CaTaWC (calcium tantalum tungsten carbide) (Cmcm, No. 63) by DFT (r2SCAN) => volume of the conventional unit cell 1245 Å³, number of formula units Z 16, volume per atom 19.46 Å³
MgHg2Se3 (magnesium mercury selenide) (Imm2, No. 44) by DFT (r2SCAN) => volume of the conventional unit cell 340.6 Å³, number of atoms in the cell 12, volume per atom 28.38 Å³
Bi (P4/nmm, No. 129) by DFT-LDA (remark: doubtful) => volume of the conventional unit cell 65.51 Å³, number of atoms in the cell 2, volume per atom 32.76 Å³
Suzuki-type Na6MnCl8 by r2SCAN+rVV10 => volume of the conventional unit cell (60 atoms) 1357 Å³
Fe3Si (P63/mmc) by DFT (r2SCAN) (remark: doubtful) => volume of the conventional unit cell (8 atoms) 91.85 Å³, volume per atom 11.48 Å³
ordered Zr0.5Ti0.5N (P2/m, No. 10) by DFT (PBEsol) => volume of the conventional unit cell (16 atoms) 169.3 Å³, volume per atom 10.58 Å³
In5P3AsSb (R3m, No. 160) by PET-MAD-S 1.6 (machine-learned potential) => volume of the conventional unit cell (hexagonal axes) 837.6 Å³, number of formula units Z 3
C28H24N2O4S4 (P-1) by r2SCAN+D3(BJ) => volume of the conventional unit cell 623.8 Å³, number of atoms in the cell 62